Calculated properties

We ran HSE06 on C₅H₉EuN₂O₈ (space group C222₁) and found that its calculated least direct gap is 3.59 eV.
When Zn₂SrLi₂Si₂ (space group R3̄m) is calculated with PBEsol, the density is 3.75 g/cm³, the energy above competing phases is -18 meV/atom and the states at Fermi level is 0.22 per eV per atom.
We ran r2SCAN on SnHgNa₂Se₄ (space group I4̄) and found that its net moment is 0.0 μB/atom.
When In₃PO₄ (space group P6₃) is calculated with r2SCAN, the electron mass (in the ab plane) is 0.75 m_e and the electron mass (along c) is 0.30 m_e.
We ran r2SCAN on AgAsTeO6 (space group P-31c) (at 300 K) and found that its cubic forces at classical thermal displacements percent of harmonic is 12, its four phonon percent of heat carrying phonons scattering is 13 and its tunnelling percent of conductivity is 5.
We ran r2SCAN+SOC on p-type transport in hexagonal-diamond Ge (remark: The undoped crystal's own electrons and holes change the coefficient by 10 μV/K or more up to 10¹⁹ per cm³ at 300 K, up to 10¹⁹ at 600 K and up to 10²⁰ at 900 K, and the second set's often at heavier doping and lower temperature too. Those values, of which some even have their sign reversed, hang on the gap, and on giving electrons and holes the same relaxation time. r2SCAN can close a real gap. HSE06 gives these bands a gap of 0.29 eV) and found that its highest power factor over relaxation time (with a coefficient of at least 100 microvolt per K, 300 K) is 2.6 ×10¹⁰ W/(m K² s), its highest power factor over relaxation time (with a coefficient of at least 100 microvolt per K, 600 K) is 10 ×10¹⁰ W/(m K² s) and its highest power factor over relaxation time (with a coefficient of at least 100 microvolt per K, 900 K) is 22 ×10¹⁰ W/(m K² s).
We ran HSE06 on C2H5N11O2 (space group P-1) and found that its calculated band gap is 3.3 eV.
We ran r2SCAN on KP₄N₇ (space group Pnma) and found that its highest phonon frequency is 1360 cm-1, its highest longitudinal phonon frequency at gamma is 1360 cm-1, its mean phonon frequency is 591 cm-1, its Debye temperature of the mean phonon frequency is 1134 K, its widest phonon gap is 145 cm-1 and its zero point energy is 109.9 meV/atom.
When Y vacancy in Y2O2(O2) (space group C2/m) (in equilibrium with the phases into which the crystal would decompose) is calculated with r2SCAN with HSE06 band edges (remark: further charges may be stable), the formation energy with Fermi level at valence band top (charge -2) is 6.72 eV and the formation energy with Fermi level at valence band top (charge -3) is 9.10 eV.
We ran optB86b-vdW on ZnMnSe₂ (space group P4̄m2) (remark: not the ground state) and found that its energy of formation is -0.4 eV/atom.
When Ni₅CrP (space group P4/mmm) is calculated with r2SCAN, the site moments (Cr) is 2.74 μB.
When Nb₃SrBa₄O₁₂ (space group Im3̄m) is calculated with r2SCAN, the electrons per atom (filled shells, Ba 5p) is 5.9, the band centre from the Fermi level (filled shells, Ba 5p) is -14.09 eV, the electrons per atom (filled shells, Nb 4d) is 2.7, the band centre from the Fermi level (filled shells, Nb 4d) is -6.23 eV, the electrons per atom (filled shells, O 2p) is 5.0 and the band centre from the Fermi level (filled shells, O 2p) is -5.05 eV.
We ran vdW-DF2 on LiFe2IO6 (space group R3) and found that its net moment is 0.0 μB/atom.
When IrMnLiO₆ (space group C2) is calculated with r2SCAN, the mean electron mass is 3.40 m_e.
When LaZnAl11O19 (space group P63mc) is calculated with r2SCAN (remark: signs depend on the cell's orientation), the piezoelectric strain coefficient (d15) is 0.5 pC/N, the piezoelectric strain coefficient (d31) is 0.4 pC/N and the piezoelectric strain coefficient (d33) is -1.8 pC/N.
We ran HSE06 on PdPrP (space group P6₃/mmc) and found that its undoped conductivity over relaxation time (a, 300 K) is 180 ×10¹⁸ per Ω m s, its undoped conductivity over relaxation time (a, 600 K) is 180 ×10¹⁸ per Ω m s, its undoped conductivity over relaxation time (a, 900 K) is 180 ×10¹⁸ per Ω m s, its undoped conductivity over relaxation time (c, 300 K) is 50 ×10¹⁸ per Ω m s, its undoped conductivity over relaxation time (c, 600 K) is 52 ×10¹⁸ per Ω m s and its undoped conductivity over relaxation time (c, 900 K) is 57 ×10¹⁸ per Ω m s.
When SrCaIr4 (space group F-43m) is calculated with r2SCAN, the absorption of a small sphere in water (400 to 700 nm) is 11 μm²/μm³ and the absorption of a small sphere in water (700 to 1350 nm) is 2.3 μm²/μm³.
When BaBi2O4 (space group C2/m) is calculated with r2SCAN, the density is 6.82 g/cm³, the energy above competing phases is -29 meV/atom and the cohesive energy is 4.40 eV/atom.
When Pd₃NaH₂ (space group Cmmm) is calculated with r2SCAN, the states at the Fermi level per eV per atom of its element (Pd 4d) is 0.31 and the states at the Fermi level per eV per atom of its element (H 1s) is 0.088.
We ran HSE06+D3 on CaClI (space group C2/m) (pressurized to 1.5 GPa) (remark: without LO-TO splitting) and found that its top optical phonon is 251 cm-1.
When VTaHfO₆ (space group P4₂nm) (temp. 600 K) is calculated with r2SCAN+U, the lattice thermal conductivity (a) is 4.6 W/(m K), the lattice thermal conductivity (b) is 4.6 W/(m K) and the lattice thermal conductivity (c) is 4.1 W/(m K).
When Ga₃Cu₂NiZrSc₂ (space group Amm2) is calculated with r2SCAN, the plasma frequency is 3.30 eV, the rms Fermi velocity is 3.84 ×10⁵ m/s, the resistivity times mean free path is 18.0 ×10⁻¹⁶ Ω m², the lowest plasma frequency is 1.83 eV, the highest plasma frequency is 4.95 eV and the resistivity times mean free path along best axis is 8.17 ×10⁻¹⁶ Ω m².
We ran r2SCAN+rVV10 on SnNaBr₃ (space group Cmc2₁) and found that its energy of formation is -1.2 eV/atom.
When the TaC(100)/cubic GeTe(100) interface is calculated with r2SCAN+rVV10 with HSE06 band edges (remark: this method failed a lab check: a barrier's change between two metals on one substrate), the electron barrier is 0.20 eV and the hole barrier is 0.08 eV.